| Formula | Symmetry | Case | Method | Remark | Result | measured |
|---|---|---|---|---|---|---|
| Co₂Ti₃Nb(PO₄)₆ | R3, rhombohedral | - | r2SCAN+U | - | elastic constant (C11) 235 GPa; elastic constant (C12) 110 GPa; elastic constant (C13) 87.1 GPa; elastic constant (C33) 167 GPa; elastic constant (C44) 52.8 GPa; elastic constant (C14) -5.6 GPa | - |
| NaAuS2 | P21/c | - | r²SCAN | - | calculated least direct gap 1.53 eV; calculated band gap with spin-orbit coupling 1.45 eV | - |
| BaYbCdSb₂ | Cmc2₁, orthorhombic | - | r2SCAN+rVV10 | - | resistivity times mean free path along worst axis 634 ×10⁻¹⁶ Ω m² | - |
| TaPt₂Se₂S₃Te | Cm, monoclinic | - | r2SCAN+D3(BJ) | - | energy of formation -0.58 eV per atom | - |
| Ni₇Al | Fm-3m, cubic | - | r²SCAN | - | log moment slope with log volume 1.04; hydrostatic bulk modulus 206 GPa | - |
| NbVRh₂ | P4/mmm, tetragonal | - | r²SCAN | - | mean Bader basin volume (Nb) 13.9 Å³; mean Bader basin volume (V) 9.4 Å³; mean Bader basin volume (Rh) 17.5 Å³ | - |
| KGe₂V₃O₉ | P6₃/mmc, hexagonal | - | r2SCAN+U | - | free energy of adsorbed OH 0.28 eV; overpotential of oxygen evolution 1.41 V; free energy of the step from OH to O 0.08 eV; distance from 1.6 eV of the free energy of the step from OH to O 1.52 eV | - |
| CaLa₂S₂F₄ | I4/mmm, tetragonal | holes in the valence band | r2SCAN + spin-orbit coupling | - | highest power factor over relaxation time (300 K) 8.4 ×10¹⁰ W/(m K² s); highest power factor over relaxation time (600 K) 32 ×10¹⁰ W/(m K² s); highest power factor over relaxation time (900 K) 57 ×10¹⁰ W/(m K² s) | - |
| Zn₃PBrI₂ | Pm, monoclinic | Ge on the P site (Ge_P), site fraction 1/4 | PBEsol | doubtful | net spin moment of the cell 0.333 μB; largest spin moment on one atom 0.056 μB | - |
| amorphous HfO₂–Bi₃Ni interface | - | - | r²SCAN | a learned potential made the glass | work function of the parted electrode 4.048 eV; unrelaxed work of separation 0.163 J/m² | - |
| MnTi₂O₅ | C2/c, monoclinic | - | r2SCAN+U | - | mean phonon frequency (Mn) 189 cm-1; mean phonon frequency (Ti) 309 cm-1; mean phonon frequency (O) 427 cm-1 | - |
| AgPtF₆ | P-1, triclinic | - | r²SCAN | - | elastic constant (C24) -8.2 GPa; elastic constant (C25) 6.1 GPa; elastic constant (C26) 1.0 GPa; elastic constant (C34) 4.5 GPa; elastic constant (C35) 1.3 GPa; elastic constant (C36) 1.2 GPa | - |
| HfAuLi₂ | F-43m, cubic | - | vdW-DF3-opt2 | - | density of states within about 0.2 eV of the Fermi level 1.218 states/eV per atom; mean Fermi velocity 1.444 10⁵ m/s | - |
| RbNaTlGaF₆ | F-43m, cubic | - | DD-r2SCANH with spin-orbit coupling | - | calculated band gap 8.36 eV | - |
| inverse spinel Mg2SnO4 | Imma | interstitial H, in the growth that favours it most | r2SCAN with HSE06 band edges | further charges may be stable | formation energy with Fermi level in mid gap 0.27 eV | - |
| Pu2BrF4 | R-3m | - | r2SCAN+U | - | mean Bader basin volume (Pu) 19.6 Å³; mean Bader basin volume (Br) 32.6 Å³; mean Bader basin volume (F) 12.5 Å³ | - |
| fluorite ThO₂(111) covered by cubic Ge(111) | - | - | r2SCAN+rVV10 | - | work of separation 0.639 J/m²; shortest distance across 3.38 Å; interface dipole 0.00617 eV | - |
| MgZn₃Se₄ | P-43m, cubic | - | HSE06 | - | calculated band gap 2.64 eV | - |
| X2-Lu₂SiO₅ | C2/c, monoclinic | interstitial Lu (Luᵢ) | r2SCAN with HSE06 band edges | - | zero phonon line (hole capture at charge +2) 4.61 eV; relaxation energy (hole capture at charge +2) 1.00 eV; mean phonon energy (hole capture at charge +2) 66 meV; lower bound on the Huang Rhys factor (hole capture at charge +2) 15.1; emission peak if radiative (hole capture at charge +2) 3.61 eV | - |
| Ta₂MoFe | P4/mmm, tetragonal | - | r²SCAN | - | nearest neighbours (Ta–Fe) 2.72 Å; nearest neighbours (Ta–Mo) 2.72 Å | - |
| SrZnP | C2/m, monoclinic | - | PBEsol | doubtful | static permittivity 19.0 | - |
| Ba₂V₂TeO₁₀ | Pbca, orthorhombic | - | r²SCAN | - | energy of formation -2.53 eV per atom | - |
| Mg₂Zn₂S₂SeTe | Pm, monoclinic | (2,2) superlattice | PET-OMat-S (machine-learned potential) | - | energy of formation -0.93 eV per atom | - |
| C9H14BrNO | Cc | - | r2SCAN+rVV10 | - | quadrupole coupling size (N) 1.84 MHz; highest NQR line (N) 1.59 MHz; field gradient Vzz (Br) 71.6 ×10²¹ V/m²; field gradient's asymmetry (Br) 0.04; quadrupole coupling size (Br) 535 MHz; highest NQR line (Br) 267 MHz | - |
| ZnGa₁₂Al₇ | R-3, rhombohedral | - | r²SCAN | - | calculated band gap 0.00 eV | - |
| hexagonal LaSeF(10-10) covered by tetragonal HfH₂(101) | - | - | r2SCAN+rVV10 | this method failed a lab check: work of separation | work of separation 0.609 J/m² | - |
| As₂S₃ | Pmn2₁, orthorhombic | - | HSE06 | - | calculated least direct gap 3.06 eV; calculated band gap with spin-orbit coupling 2.89 eV | As2S3 (amorphous): optical gap = 2.41 eV (295 K, Tauc plot); As2S3 (phase not stated): smallest direct gap = 2.9 eV (single crystal, 10 K, strong direct-transition edge, optical absorption) |
| La₂CoAuN | P4/mmm, tetragonal | - | r²SCAN | - | mean spins with what they induce (Co) 1.35 μB | - |
| AgCd₂AlTe₄ | I-42m, tetragonal | holes in the valence band | HSE06 + spin-orbit coupling | - | Seebeck coefficient at 300 K (doping 1e+18 per cm³) 464 μV/K; Seebeck coefficient at 300 K (doping 1e+19 per cm³) 276 μV/K; Seebeck coefficient at 300 K (doping 1e+20 per cm³) 120 μV/K; Seebeck coefficient at 300 K (doping 1e+21 per cm³) 36 μV/K | - |
| Na₂Rh₂GeO₆ | C2/m, monoclinic | - | r²SCAN | - | electrons per atom (filled shells, Rh 4d) 7.3; band centre from the valence band top (filled shells, Rh 4d) -2.17 eV; electrons per atom (filled shells, Ge 4s) 0.7; band centre from the valence band top (filled shells, Ge 4s) -7.99 eV; electrons per atom (filled shells, Ge 4p) 0.9; band centre from the valence band top (filled shells, Ge 4p) -6.02 eV | - |
| FeAuZn₆ | P4/mmm, tetragonal | - | r²SCAN | - | mean Bader basin volume (Fe) 13.1 Å³; mean Bader basin volume (Au) 20.5 Å³; mean Bader basin volume (Zn) 13.1 Å³ | - |
| TiS2 | P63mc | - | r2SCAN+rVV10 | - | elastic constant (C11) 153 GPa; elastic constant (C12) 32.2 GPa; elastic constant (C13) 9.5 GPa; elastic constant (C33) 39.0 GPa; elastic constant (C44) 7.7 GPa | - |